Simulation summary

| Formula | Space group | Case | Theory | Remark | Result |
|---|---|---|---|---|---|
| Cu2ZnSiSe2S2 | C2 | electrons | HSE06 with spin–orbit coupling | - | peak relaxation-time-normalized power factor at 300 K 4.3 ×10¹⁰ W/(m K² s); peak relaxation-time-normalized power factor at 600 K 16 ×10¹⁰ W/(m K² s); peak relaxation-time-normalized power factor at 900 K 35 ×10¹⁰ W/(m K² s) |
| RbLiSO4 | P21/c, No. 14 | holes | HSE06 with spin–orbit coupling | The holes are so heavy that they may hop rather than move in bands, which the calculation assumes | peak relaxation-time-normalized power factor at 300 K 4.8 ×10¹⁰ W/(m K² s); peak relaxation-time-normalized power factor at 600 K 5.2 ×10¹⁰ W/(m K² s); peak relaxation-time-normalized power factor at 900 K 4.6 ×10¹⁰ W/(m K² s) |
| Rb4H4Te2O10·10H2O | P-1, No. 2 | conduction electrons | HSE06 with spin–orbit coupling | - | peak relaxation-time-normalized power factor at 300 K 3.5 ×10¹⁰ W/(m K² s); peak relaxation-time-normalized power factor at 600 K 8.4 ×10¹⁰ W/(m K² s); peak relaxation-time-normalized power factor at 900 K 12 ×10¹⁰ W/(m K² s) |
| β-MgCl2 | - | holes | r2SCAN with spin–orbit coupling | - | peak relaxation-time-normalized power factor at 300 K 9.4 ×10¹⁰ W/(m K² s); peak relaxation-time-normalized power factor at 600 K 22 ×10¹⁰ W/(m K² s); peak relaxation-time-normalized power factor at 900 K 39 ×10¹⁰ W/(m K² s) |
| ThSe2 | Pnma | electrons | r2SCAN with spin–orbit coupling | The undoped crystal's own electrons and holes change the coefficient by 10 μV/K or more up to 10¹⁸ per cm³ at 900 K, and the second set's often at heavier doping and lower temperature too. Those values hang on the gap, and on giving electrons and holes the same relaxation time. r2SCAN usually makes a gap too narrow. HSE06 gives these bands a gap of 1.03 eV | peak relaxation-time-normalized power factor at 300 K 3.8 ×10¹⁰ W/(m K² s); peak relaxation-time-normalized power factor at 600 K 9.7 ×10¹⁰ W/(m K² s); peak relaxation-time-normalized power factor at 900 K 16 ×10¹⁰ W/(m K² s) |
| RbSc5Te8 | C2/m, No. 12 | holes | HSE06 with spin–orbit coupling | - | maximum power factor divided by relaxation time at 300 K with a Seebeck coefficient magnitude of at least 100 μV/K 4.0 ×10¹⁰ W/(m K² s) |
| K2SbF5 | Cmcm, No. 63 | holes | r2SCAN with spin–orbit coupling | The holes are so heavy that they may hop rather than move in bands, which the calculation assumes | peak relaxation-time-normalized power factor at 300 K 7.7 ×10¹⁰ W/(m K² s); peak relaxation-time-normalized power factor at 600 K 9.8 ×10¹⁰ W/(m K² s); peak relaxation-time-normalized power factor at 900 K 10 ×10¹⁰ W/(m K² s) |
| Au2O3 | Fdd2, No. 43 | conduction electrons | HSE06 with spin–orbit coupling | - | peak relaxation-time-normalized power factor at 300 K 12 ×10¹⁰ W/(m K² s); peak relaxation-time-normalized power factor at 600 K 30 ×10¹⁰ W/(m K² s); peak relaxation-time-normalized power factor at 900 K 42 ×10¹⁰ W/(m K² s) |
| Ba3Zn6Si4TeO20 | C2/m, No. 12 | conduction electrons | HSE06 with spin–orbit coupling | - | peak relaxation-time-normalized power factor at 300 K 2.7 ×10¹⁰ W/(m K² s); peak relaxation-time-normalized power factor at 600 K 7.3 ×10¹⁰ W/(m K² s); peak relaxation-time-normalized power factor at 900 K 12 ×10¹⁰ W/(m K² s) |
| Hg2GeSiP4 | I-4, No. 82 | holes | HSE06 with spin–orbit coupling | - | maximum power factor divided by relaxation time at 300 K with a Seebeck coefficient magnitude of at least 100 μV/K 10 ×10¹⁰ W/(m K² s); maximum power factor divided by relaxation time at 600 K with a Seebeck coefficient magnitude of at least 100 μV/K 40 ×10¹⁰ W/(m K² s) |
| Ag2CdSnSe3S | Cm | holes | r2SCAN with spin–orbit coupling | The undoped crystal's own electrons and holes change the coefficient by 10 μV/K or more up to 10¹⁹ per cm³ at 600 K and up to 10²⁰ at 900 K, and the second set's often at heavier doping and lower temperature too. Those values, of which some even have their sign reversed, hang on the gap, and on giving electrons and holes the same relaxation time. r2SCAN usually makes a gap too narrow. HSE06 gives these bands a gap of 0.81 eV | peak relaxation-time-normalized power factor at 300 K 15 ×10¹⁰ W/(m K² s); peak relaxation-time-normalized power factor at 600 K 41 ×10¹⁰ W/(m K² s); peak relaxation-time-normalized power factor at 900 K 63 ×10¹⁰ W/(m K² s) |
| Ba4Zr3TiO12 | I4mm, No. 107 | holes | r2SCAN with spin–orbit coupling | - | peak relaxation-time-normalized power factor at 300 K 30 ×10¹⁰ W/(m K² s); peak relaxation-time-normalized power factor at 600 K 52 ×10¹⁰ W/(m K² s); peak relaxation-time-normalized power factor at 900 K 58 ×10¹⁰ W/(m K² s) |
| ZnGa2GeN4 | I-42m, No. 121 | conduction electrons | HSE06 with spin–orbit coupling | - | peak relaxation-time-normalized power factor at 300 K 1.8 ×10¹⁰ W/(m K² s); peak relaxation-time-normalized power factor at 600 K 5.1 ×10¹⁰ W/(m K² s); peak relaxation-time-normalized power factor at 900 K 9.1 ×10¹⁰ W/(m K² s) |
| BaAg2TiSe3S | P1, No. 1 | conduction electrons | HSE06 with spin–orbit coupling | - | peak relaxation-time-normalized power factor at 300 K 7.9 ×10¹⁰ W/(m K² s); peak relaxation-time-normalized power factor at 600 K 23 ×10¹⁰ W/(m K² s); peak relaxation-time-normalized power factor at 900 K 30 ×10¹⁰ W/(m K² s) |
| NbO2 | I41/a, No. 88 | conduction electrons | r2SCAN with spin–orbit coupling | The undoped crystal's own electrons and holes change the coefficient by 10 μV/K or more up to 10¹⁹ per cm³ at 600 K and up to 10²⁰ at 900 K, and the second set's often at heavier doping and lower temperature too. Those values hang on the gap, and on giving electrons and holes the same relaxation time. r2SCAN usually makes a gap too narrow. HSE06 gives these bands a gap of 1.27 eV | peak relaxation-time-normalized power factor at 300 K 13 ×10¹⁰ W/(m K² s); peak relaxation-time-normalized power factor at 600 K 37 ×10¹⁰ W/(m K² s); peak relaxation-time-normalized power factor at 900 K 62 ×10¹⁰ W/(m K² s) |
| In2AlF9 | P321, No. 150 | holes | r2SCAN with spin–orbit coupling | - | peak relaxation-time-normalized power factor at 300 K 28 ×10¹⁰ W/(m K² s); peak relaxation-time-normalized power factor at 600 K 31 ×10¹⁰ W/(m K² s); peak relaxation-time-normalized power factor at 900 K 30 ×10¹⁰ W/(m K² s) |